Simulation summary

| Formula | Space group | Functional | States at the Fermi level [per eV per atom] |
|---|---|---|---|
| CuIr₂Ni | P4mm | r²SCAN | 0.92 |
| Al₂NiTm | Cmcm | r²SCAN | 0.39 |
| Sn₂InAu₂ | P2₁/m | r²SCAN | 0.41 |
| HgNi | Pm3̄m | r²SCAN | 0.58 |